Task: estimate the r2SCAN+rVV10 result for CaYAuTe₃ (C2/m).
Answer: formation enthalpy -1.28 eV per atom

Task: estimate the PBEsol result for RuCo2Ni2 (R-3m) (+0.8% biaxial strain in the (0001) plane).
Answer: lowest zone-centre optic mode frequency (negative when imaginary) 88.12 cm-1

Task: estimate the r²SCAN result for ScNi4Al8 (I4/mmm).
Answer: minimum nickel–aluminum bond distance d_min 2.47 Å and minimum scandium–aluminum bond distance d_min 2.88 Å

Task: estimate the r2SCAN+U result for vanadium oxydifluoride (VOF₂) (Cc).
Answer: VB1–VB2 splitting in the spin channel of the VBM 0.00 eV

Task: estimate the r2SCAN+rVV10 result for a (201) slab of CdAu₂SiSe₂S₂ (C2) (remark: from the mean of two faces 0.4 eV apart).
Answer: surface semilocal EA 4.13 eV and surface ionization potential (semilocal DFT) 6.28 eV

Q: What does derived from HSE06, and from the study of doping limits (r2SCAN, against HSE06's band edges) give for Ca₄HfN₄ (P-1)?
A: The Fermi energy range ΔEF between the two doping limits is 2.01 eV.

Task: estimate the PBEsol result for In₃AlAs₂Sb₂ (Pmm2) (uniaxial strain ∥ [010]: +1%).
Answer: lowest zone-centre optic mode frequency (negative when imaginary) 34.87 cm-1

Task: estimate the r²SCAN result for the Al_{Zr}–Sr_{Hf} complex in ordered Hf₀.₅Zr₀.₅O₂ (Pc) (ordered arrangement of the alloy atoms).
Answer: metastable (2-/3-) charge transition level above the VBM 0.83 eV

Q: What does r²SCAN give for LiY₄AgO₈ (Cmmm)?
A: The E above hull is 51 meV/atom, the crystal binding energy relative to isolated atoms is 6.10 eV per atom and the mass per unit volume is 5.67 g/cc.

Q: What does r²SCAN give for a (111) slab of Zr₆In₂N (Fm-3m)?
A: The electron work function is 4.01 eV.

Q: What does r²SCAN give for a (10-1) slab of double perovskite Sr₂LuIrO₆ (terminated by O over O and O)?
A: The electron work function is 4.69 eV.

Task: estimate the r2SCAN+rVV10 result for a random alloy of CdSe0.932O0.068 (P63mc).
Answer: alloy formation energy relative to the end members 18.5 meV/atom, interaction parameter of mixing Ω_mix 0.581 eV per shared site, mass per unit volume 5.69 g/cc and volume expansion relative to Vegard's rule -0.3 %